When CeRu₂Si₂ (I4/mmm, no. 139) is calculated with vdW-DF-cx, the volume of the unit cell is 166.9 Å³, the number of formula units Z is 2 and the volume per atom is 16.69 Å³.
When Na₂CuTiO₄ (P1̄, no. 2) is calculated with r2SCAN+U, the volume of the unit cell is 170.2 Å³ and the number of formula units Z is 2.
When ordered In₀.₁₂₅Ga₀.₈₇₅Te₀.₃₇₅Se₀.₆₂₅ (P3m1, no. 156) is calculated with rev-vdW-DF2, the volume of the unit cell (16 atoms) is 442.3 Å³.
We ran MACE-MPA-0 (machine-learned potential) on W₄Ti₃ (I4mm, no. 107) and found that its volume of the unit cell is 228.6 Å³ and its number of formula units Z is 2.
When Ti4As5 (I4/m) is calculated with r2SCAN+SOC, the volume of the unit cell is 335.0 Å³ and the number of formula units Z is 2.
We ran PBE on TiZn₂ (P6₃/mmc, no. 194) and found that its volume of the unit cell is 182.5 Å³ and its number of formula units Z is 4.
When MoIrSi (F4̄3m, no. 216) is calculated with PET-OMat-S (machine-learned potential), the volume of the unit cell (12 atoms) is 200.7 Å³.
We ran r2SCAN on MnInGaAlO₆ (Pna2₁, no. 33) and found that its volume of the unit cell (Z = 4) is 433.2 Å³.
We ran rVV10 on P₂TeSe₈ (C2/m, no. 12) (remark: doubtful: it relaxed to a cell whose proportions differ from the given one's by over 8%) and found that its volume of the unit cell (22 atoms) is 636.9 Å³ and its volume per atom is 28.95 Å³.
When CsErS₂ (R3̄m, no. 166) is calculated with PBEsol, the volume of the unit cell (hexagonal axes, Z = 3) is 333.6 Å³ and the volume per atom is 27.80 Å³.
We ran rSCAN on BaMgLa₂O₅ (Immm, no. 71) and found that its volume of the unit cell is 278.1 Å³ and its number of atoms in the cell is 18.
When beta-lithium aluminide is calculated with PBEsol, the volume of the unit cell (16 atoms) is 252.5 Å³.